* InGaP2 (space group P3m1): CHGNet 0.3.0 (machine-learned potential) unit cell volume (4 atoms) 92.44 Å³
* BiS2 (space group C2/c): r2SCAN cell volume 608.1 Å³, number of atoms in the cell 24
* PbAg<sub>2</sub>Se<sub>2</sub> (space group No. 139): PBEsol cell volume (10 atoms) 222.1 Å³
* Sr<sub>2</sub>Sb<sub>2</sub>O<sub>2</sub>Se<sub>3</sub> (space group No. 15): r2SCAN conventional cell volume 903.2 Å³, number of atoms in the cell 36, volume per atom 25.09 Å³
* Re<sub>4</sub>Fe<sub>2</sub>PtNi<sub>3</sub> (space group No. 99): PBEsol conventional cell volume (Z = 1) 126.2 Å³, volume per atom 12.62 Å³
* Ni4GaGe3 (space group Im-3m): HSE06 volume of the unit cell (Z = 2) 196.9 Å³
* Na<sub>3</sub>Bi<sub>4</sub>Te<sub>8</sub> (space group No. 164): r2SCAN+rVV10 unit cell volume 490.1 Å³, number of atoms in the cell 15
* Al<sub>5</sub>N<sub>2</sub>P<sub>3</sub> (space group No. 160): BEEF-vdW conventional cell volume (hexagonal axes, Z = 3) 493.3 Å³
* ZrPt3Ge2Si2 (space group Pm): SG4 cell volume V (Z = 1) 134.4 Å³
* TlYS<sub>2</sub> (space group No. 166): r2SCAN+rVV10 unit cell volume (hexagonal axes, 12 atoms) 309.1 Å³, volume per atom 25.76 Å³
* Pa<sub>3</sub>Sb (space group No. 221): r2SCAN unit cell volume (4 atoms) 96.88 Å³
* rhombohedral Cl6Na3Tm (space group #148): r2SCAN+rVV10 conventional cell volume (hexagonal axes) 762.0 Å³, number of atoms in the cell 30, volume per atom 25.40 Å³
* AcSCl (space group No. 216): r2SCAN unit cell volume (Z = 4) 351.8 Å³
* Sr<sub>2</sub>HFCl<sub>2</sub> (space group No. 115): HSE12 unit cell volume (6 atoms) 118.3 Å³, volume per atom 19.72 Å³
* Mg<sub>2</sub>Pb<sub>5</sub>S<sub>5</sub>Se<sub>2</sub> (space group No. 8): SevenNet-l3i5 (machine-learned potential) volume of the unit cell (28 atoms) 710.5 Å³, volume per atom 25.38 Å³
* PtNiGeSi (space group Pm): PET-OMat-S (machine-learned potential) conventional cell volume 115.7 Å³, number of atoms in the cell 8
* N<sub>3</sub>S<sub>4</sub>Br (space group No. 11): r2SCAN+D4 cell volume (Z = 2) 367.8 Å³, volume per atom 22.99 Å³
* Cs<sub>2</sub>K<sub>2</sub>NaReO<sub>6</sub> (space group No. 12): r2SCAN volume of the unit cell (24 atoms) 428.4 Å³
* LaNi<sub>2</sub>PC (space group No. 63): PBEsol unit cell volume 274.0 Å³, number of formula units Z 4
* cadmium orthovanadate (space group No. 4): r2SCAN conventional cell volume 364.3 Å³, number of formula units Z 2
* Ga2Al2N3Sb (space group Pm): PBEsol unit-cell volume 117.2 Å³, number of formula units Z 1, volume per atom 14.65 Å³
* monoclinic tungsten(IV) oxide: r2SCANh unit cell volume (12 atoms) 132.1 Å³
* α-NaMnO2 (space group C2/m): PBEsol unit cell volume 85.75 Å³, number of atoms in the cell 8
* TlPt<sub>3</sub>O<sub>4</sub> (space group No. 225): r2SCAN unit cell volume 908.8 Å³, number of formula units Z 8, volume per atom 14.20 Å³